Computed values

Au8AlSn2 in No. 12
functional: DFT (r2SCAN)
resistivity times mean free path along worst axis: 16.1 ×10⁻¹⁶ Ω m²

Sc2MgRh4Ga in P4/mmm
functional: DFT (r2SCAN)
resistivity times mean free path along worst axis: 16.0 ×10⁻¹⁶ Ω m²

RhBiAs in P21/c
functional: DFT (r2SCAN)
resistivity times mean free path along worst axis: 471 ×10⁻¹⁶ Ω m²

BaSrYCu4O8 in No. 38
functional: DFT (r2SCAN)
resistivity times mean free path along worst axis: 522 ×10⁻¹⁶ Ω m²

V3WMo8 in No. 71
functional: DFT (r2SCAN)
resistivity times mean free path along worst axis: 8.58 ×10⁻¹⁶ Ω m²

Y5GaS5 in No. 12
functional: DFT (r2SCAN)
resistivity times mean free path along worst axis: 146 ×10⁻¹⁶ Ω m²

PrCo2B2C in No. 139
functional: DFT (r2SCAN)
resistivity times mean free path along worst axis: 46.3 ×10⁻¹⁶ Ω m²

ScNiSb2 in No. 129
functional: DFT (r2SCAN)
resistivity times mean free path along worst axis: 29.9 ×10⁻¹⁶ Ω m²